Calculated properties

Au3InAl in P21/m; r2SCAN; E above hull: 48 meV per atom; atomisation energy per atom: 3.51 eV per atom; Fermi-level density of states: 0.26 per eV per atom; band-structure Sommerfeld coefficient γ_band: 3.05 mJ/(mol K²); ρ: 12.8 g/cc; formation energy with SOC: -0.269 eV per atom
non-crystalline W-Si (35 at.% Si, balance W); r2SCAN (remark: a learned potential made the glass); vibrational entropy at room temperature: 3.76 k_B per atom; zero-point energy (ZPE): 37.9 meV per atom
monoclinic S4 Ti1 V1 in P2/m; PBEsol+DMFT; Sommerfeld coefficient: 15.300 mJ/(mol K²)
cubic Co4 Hf3 In4 Ni4 Zr1 in P-43m; PBEsol+DMFT; Sommerfeld coefficient: 66.62 mJ/(mol K²)
Y4RuIr in C2/c; r2SCAN; E above hull: 10 meV per atom; atomisation energy per atom: 5.52 eV per atom; Fermi-level density of states: 0.63 per eV per atom; band-structure Sommerfeld coefficient γ_band: 8.88 mJ/(mol K²); ρ: 7.14 g/cc; formation energy with SOC: -0.533 eV per atom
monoclinic As2 Mg1 O8 Zn2 in P21/c; r2SCAN; phonon contribution to the entropy (T = 50 K): 20 J/(mol K); phonon contribution to the entropy (T = 100 K): 68 J/(mol K); phonon contribution to the entropy (T = 200 K): 169 J/(mol K); phonon contribution to the entropy (T = 298 K): 255 J/(mol K); phonon contribution to the entropy (T = 600 K): 443 J/(mol K); phonon contribution to the entropy (T = 1000 K): 599 J/(mol K)
tetragonal C4 Sc3 in P4/mnc; r2SCAN; E above hull: 0.0 meV per atom; atomisation energy per atom: 6.63 eV per atom; Fermi-level density of states: 0.19 per eV per atom; band-structure Sommerfeld coefficient γ_band: 3.08 mJ/(mol K²); ρ: 3.59 g/cc
orthorhombic Ca1 La2 Ni1 in Cmcm; r2SCAN; E above hull: 60 meV per atom; atomisation energy per atom: 3.75 eV per atom; Fermi-level density of states: 0.80 per eV per atom; band-structure Sommerfeld coefficient γ_band: 7.56 mJ/(mol K²); ρ: 5.17 g/cc
trigonal Co1 Ni1 P4 V2 in P-3m1; PBEsol+DMFT; Sommerfeld coefficient: 12.344 mJ/(mol K²)
monoclinic Cl6 Hg1 Nb2 in C2/m; PBEsol+DMFT; Sommerfeld coefficient: 6.210 mJ/(mol K²)
B0.216C0.693N0.091:H glass (12 at.% H, mass density 2.647 g cm⁻³); r²SCAN+rVV10 (remark: a learned potential made the glass; the glass is under strong stress); vibrational entropy at room temperature: 0.594 k_B per atom; zero-point energy (ZPE): 178 meV per atom
rhombohedral Se2 Ti1 in R-3m, under 8 GPa; PBEsol+DMFT; Sommerfeld coefficient: 2.301 mJ/(mol K²)